First-principles data

formula, space group, case, method, remark, Sommerfeld coefficient [mJ/(mol K²)]
Rh2CaGe2(100) slab, #139, film thickness 6.2 Å, PBEsol+DMFT, -, 9.980
Zn3CoTi4, #123, -, PBEsol+DMFT, -, 15.488
CuAuNi2(110) slab, #99, film thickness 3.8 Å, PBEsol+DMFT, -, 44.36
Al2Ni2PtCo(110) slab, #99, film thickness 6.0 Å, PBEsol+DMFT, "doubtful: the k-mesh, or the interpolation on it, may be too coarse", 42.822
Pt2V2Se5Te3, #156, -, PBEsol+DMFT, -, 83.89
Co3Pt, Pmmn, -, PBEsol+DMFT, -, 64.20
TaCo2Ga, Fm-3m, -, PBEsol+DMFT, -, 20.852
Ni2SrSi2(101) slab, #139, film thickness 3.7 Å, PBEsol+DMFT, -, 5.835